First-principles data

Task: estimate the r2SCAN result for monoclinic SnRh$_{2}$La$_{6}$ [C2/m, monoclinic].
Answer: N(E$_{F}$) with SOC 0.84 per eV per atom

Q: What does r2SCAN give for tetragonal NiCo$_{9}$W$_{2}$ [P4/mmm, tetragonal]?
A: The N(E$_{F}$) with SOC is 0.73 per eV per atom and the cohesion energy calculated with SO coupling is 4.98 eV per atom.

Task: estimate the r2SCAN result for rhombohedral Al$_{6}$AuLa$_{2}$Si$_{4}$ [R-3m, rhombohedral].
Answer: N(E$_{F}$) with SOC 0.27 per eV per atom

Task: estimate the r2SCAN result for hexagonal Sn$_{2}$Zn$_{3}$PtPd [P6$_{3}$/mmc, hexagonal].
Answer: N(E$_{F}$) with SOC 0.25 per eV per atom

Task: estimate the r2SCAN+rVV10 result for Gd2GePo [R-3m].
Answer: N(E$_{F}$) with SOC 0.13 per eV per atom

Task: estimate the r2SCAN result for cubic RhRuTaSc [F-43m, cubic].
Answer: N(E$_{F}$) with SOC 0.76 per eV per atom and cohesion energy calculated with SO coupling 6.37 eV per atom

Task: estimate the r2SCAN result for Ca4InBi [P4/mmm].
Answer: N(E$_{F}$) with SOC 0.07 per eV per atom

Q: What does r2SCAN give for hexagonal Sn$_{2}$CoTa$_{6}$ [P-62m, hexagonal]?
A: The N(E$_{F}$) with SOC is 0.46 per eV per atom.

Q: What does r2SCAN give for Ca4Ir3 [C2/c]?
A: The N(E$_{F}$) with SOC is 0.47 per eV per atom and the cohesion energy calculated with SO coupling is 4.34 eV per atom.

Q: What does r2SCAN give for hexagonal InPtHf [P-62c, hexagonal]?
A: The N(E$_{F}$) with SOC is 0.27 per eV per atom.

Q: What does r2SCAN+rVV10 give for rhombohedral CeTlBr$_{6}$ [R-3, rhombohedral]?
A: The N(E$_{F}$) with SOC is 0.35 per eV per atom.

Task: estimate the r2SCAN+rVV10 result for orthorhombic Cu$_{2}$GeTe$_{2}$Se [Imm2, orthorhombic].
Answer: N(E$_{F}$) with SOC 0.18 per eV per atom

Task: estimate the r2SCAN result for monoclinic SnSc$_{6}$Se$_{3}$S$_{2}$ [C2/m, monoclinic].
Answer: N(E$_{F}$) with SOC 0.40 per eV per atom

Task: estimate the r2SCAN+rVV10 result for trigonal ZrTeSe [P3m1, trigonal].
Answer: N(E$_{F}$) with SOC 0.12 per eV per atom

Task: estimate the r2SCAN+rVV10 result for hexagonal Bi$_{2}$RuSc$_{3}$Y$_{3}$ [P-62m, hexagonal].
Answer: N(E$_{F}$) with SOC 0.79 per eV per atom

Q: What does r2SCAN give for triclinic Pt$_{2}$Pd$_{6}$Ge [P-1, triclinic]?
A: The N(E$_{F}$) with SOC is 1.09 per eV per atom.

Task: estimate the r2SCAN result for Ca2NiSn6 [Amm2].
Answer: N(E$_{F}$) with SOC 0.41 per eV per atom

Q: What does r2SCAN give for orthorhombic CuRhTa [Ama2, orthorhombic]?
A: The N(E$_{F}$) with SOC is 0.43 per eV per atom and the cohesion energy calculated with SO coupling is 5.88 eV per atom.

Q: What does r2SCAN give for tetragonal AuRhFe$_{2}$ [P4/mmm, tetragonal]?
A: The N(E$_{F}$) with SOC is 0.61 per eV per atom.

Task: estimate the r2SCAN result for hexagonal SnIr$_{2}$Mg$_{4}$Si [P-6m2, hexagonal].
Answer: N(E$_{F}$) with SOC 0.32 per eV per atom

Q: What does r2SCAN give for TaNbGe2As2 [P4mm]?
A: The N(E$_{F}$) with SOC is 0.30 per eV per atom.

Task: estimate the r2SCAN+rVV10 result for rhombohedral Np$_{3}$URb$_{4}$S$_{8}$ [R-3m, rhombohedral].
Answer: N(E$_{F}$) with SOC 0.08 per eV per atom

Task: estimate the r2SCAN result for orthorhombic PtPd$_{2}$CdO$_{6}$ [Cmmm, orthorhombic].
Answer: N(E$_{F}$) with SOC 0.15 per eV per atom

Q: What does r2SCAN+rVV10 give for Y4SiAsTe2 [P2/m]?
A: The N(E$_{F}$) with SOC is 0.27 per eV per atom.

Task: estimate the r2SCAN result for trigonal Tl$_{2}$Ca$_{2}$N [P-3m1, trigonal].
Answer: N(E$_{F}$) with SOC 0.18 per eV per atom

Task: estimate the r2SCAN result for orthorhombic Ga$_{2}$AuAg$_{5}$ [Immm, orthorhombic].
Answer: N(E$_{F}$) with SOC 0.29 per eV per atom

Q: What does r2SCAN give for RhPt3Sb8 [R-3]?
A: The N(E$_{F}$) with SOC is 0.29 per eV per atom.

Task: estimate the r2SCAN result for Zr3Au2Zn4 [C2/m].
Answer: N(E$_{F}$) with SOC 0.59 per eV per atom

Task: estimate the r2SCAN result for orthorhombic Cu$_{5}$Pt$_{3}$ [Cmmm, orthorhombic].
Answer: N(E$_{F}$) with SOC 0.48 per eV per atom and cohesion energy calculated with SO coupling 4.51 eV per atom

Q: What does r2SCAN+rVV10 give for monoclinic Ac$_{4}$SbBr$_{5}$ [C2/m, monoclinic]?
A: The N(E$_{F}$) with SOC is 0.29 per eV per atom.

Q: What does r2SCAN give for orthorhombic W$_{3}$Nb$_{13}$ [Amm2, orthorhombic]?
A: The N(E$_{F}$) with SOC is 1.18 per eV per atom and the cohesion energy calculated with SO coupling is 6.59 eV per atom.

Task: estimate the r2SCAN result for orthorhombic CrTa$_{14}$Ti [Cmmm, orthorhombic].
Answer: N(E$_{F}$) with SOC 1.15 per eV per atom and cohesion energy calculated with SO coupling 7.04 eV per atom